Simulation summary

Task: estimate the vdW-DF-cx result for SmOF (space group P63mc, No. 186).
Answer: calculated density 7.69 g/cm^3
Measurements on SmOF (phase not stated) find a density of 7.17 g/cm³.

Q: What does r2SCAN meta-GGA give for L10 TiAl (1 + 1 superlattice)?
A: The DOS within ~0.4 eV of E_F is 0.791 states/eV per atom, the free-carrier plasma energy averaged over all directions is 5.000 eV, the ab-plane unscreened plasma frequency is 5.189 eV, the ħω_p,c is 4.599 eV, the direction-averaged ρλ is 9.095 10⁻¹⁶ Ω m² and the ρλ perpendicular to the c-axis is 8.481 10⁻¹⁶ Ω m².